{"formula": "ZrGeSi2O8", "sg": "P2/m", "xc": "MACE-MPA-0+D3(BJ) (machine-learned potential)", "volume of the unit cell [Å³]": 113.9, "number of formula units Z": 1, "volume per atom [Å³]": 9.492}
{"formula": "Al5 As2 P3", "sg": "#119", "xc": "PET-OMat-S (machine-learned potential)", "conventional cell volume [Å³]": 437.8, "number of formula units Z": 2, "volume per atom [Å³]": 21.89}
{"formula": "Au3BiTe4", "sg": "C2/m", "xc": "HISS", "unit-cell volume [Å³]": 443.2, "number of atoms in the cell": 16, "volume per atom [Å³]": 27.70}
{"formula": "pyrite titanium dioxide", "xc": "PET-MAD-S 1.6 (machine-learned potential)", "unit cell volume [Å³]": 114.6, "number of atoms in the cell": 12}
{"formula": "KAgLu2Se4", "sg": "Imma", "xc": "r2SCAN", "unit cell volume [Å³]": 812.5, "number of atoms in the cell": 32, "volume per atom [Å³]": 25.39}
{"formula": "Bi2 Ga1 In1 S2", "sg": "#8", "xc": "rVV10", "volume of the unit cell [Å³]": 352.1, "number of formula units Z": 2}
{"formula": "zircon-type LuPO4", "sg": "I41/amd", "xc": "PBEsol", "unit cell volume (Z = 4) [Å³]": 274.8, "volume per atom [Å³]": 11.45}
{"formula": "ordered Ga0.2In0.8As0.3P0.1Sb0.6", "sg": "#6", "xc": "PBEsol", "volume of the unit cell (20 atoms) [Å³]": 611.4}
{"formula": "B1 Cu1 La1 O5 Sr1", "sg": "#100", "xc": "SevenNet-l3i5 (machine-learned potential)", "unit cell volume (Z = 2) [Å³]": 229.9}
{"formula": "Cr1 V1", "sg": "#221", "xc": "r2SCAN", "unit cell volume [Å³]": 25.50, "number of atoms in the cell": 2, "volume per atom [Å³]": 12.75}
{"formula": "Mo2Mn2VCo", "sg": "C2/m", "xc": "AM05", "volume of the unit cell (12 atoms) [Å³]": 147.6}
{"formula": "Cu6 Ge1 Li1", "sg": "#187", "xc": "PBEsol", "unit-cell volume (8 atoms) [Å³]": 94.11}
{"formula": "SrCa3Te3S", "sg": "Amm2", "xc": "r²SCAN+D3(BJ)-ATM", "unit cell volume [Å³]": 491.9, "number of formula units Z": 2, "volume per atom [Å³]": 30.75}
{"formula": "As2 S1 Sc3", "sg": "#71", "xc": "r2SCAN", "conventional cell volume [Å³]": 235.1, "number of formula units Z": 2}
{"formula": "ordered InP0.5As0.25Sb0.25", "sg": "#160", "xc": "r2SCAN", "conventional cell volume (hexagonal axes) [Å³]": 687.8, "number of atoms in the cell": 24}
{"formula": "Hf1 O1 Zr1", "sg": "#156", "xc": "HISS+SOC", "volume of the conventional unit cell (3 atoms) [Å³]": 46.53}
{"formula": "Fe2 Ge1 In1", "sg": "#225", "xc": "mBEEF", "remark": "not the ground state; doubtful", "cell volume (16 atoms) [Å³]": 228.7}
{"formula": "As2 Au2 Sr1", "sg": "#139", "xc": "r2SCAN", "volume of the unit cell (10 atoms) [Å³]": 221.7}
{"formula": "Cr1 Mn1 Ta2", "sg": "#225", "xc": "SCAN", "unit cell volume (Z = 4) [Å³]": 225.8}
{"formula": "ordered CuAl0.5Ga0.5Te2", "sg": "#82", "xc": "PBEsol", "unit cell volume [Å³]": 428.8, "number of atoms in the cell": 16, "volume per atom [Å³]": 26.80}
{"formula": "Cs1 Rb1 Sc2 Se4", "sg": "#187", "xc": "LDA", "volume of the unit cell [Å³]": 212.0, "number of formula units Z": 1}
{"formula": "LaNi2Si2", "sg": "I4/mmm", "xc": "PBEsol", "volume of the conventional unit cell (10 atoms) [Å³]": 158.7}
{"formula": "Cd7 Hg8 O16 Pd1", "sg": "#14", "xc": "HSE06", "unit cell volume (64 atoms) [Å³]": 1059}
{"formula": "As1 S1 U1", "sg": "#129", "xc": "HSE06", "volume of the conventional unit cell [Å³]": 128.3, "number of atoms in the cell": 6, "volume per atom [Å³]": 21.38}
{"formula": "Hf2TiV3In2C2", "sg": "Fmmm", "xc": "PBEsol", "volume of the conventional unit cell [Å³]": 596.7, "number of formula units Z": 4, "volume per atom [Å³]": 14.92}
{"formula": "Br2 F2 Pt1", "sg": "#65", "xc": "rVV10", "unit cell volume [Å³]": 192.1, "number of formula units Z": 2}
{"formula": "PdNiAuIn", "sg": "Pmmm", "xc": "vdW-DF-cx", "unit-cell volume [Å³]": 62.45, "number of atoms in the cell": 4}
{"formula": "Ag1 As2 Cu1 Sr1", "sg": "#129", "xc": "r2SCAN", "unit cell volume [Å³]": 205.2, "number of atoms in the cell": 10, "volume per atom [Å³]": 20.52}
{"formula": "ilmenite-type lithium niobate", "sg": "#148", "xc": "MACE-MPA-0+D3(BJ) (machine-learned potential)", "unit-cell volume (hexagonal axes) [Å³]": 338.7, "number of atoms in the cell": 30}
{"formula": "Rb2Te3", "sg": "Cmc21", "xc": "r2SCAN", "cell volume V (Z = 4) [Å³]": 844.0}
{"formula": "Ag1 Na15 Rb8 Sb8 Se32", "sg": "#82", "xc": "HSEsol", "unit cell volume [Å³]": 3977, "number of atoms in the cell": 128}
{"formula": "aluminum antimonide (AlSb)", "sg": "#194", "xc": "PBEsol", "cell volume [Å³]": 92.56, "number of formula units Z": 2}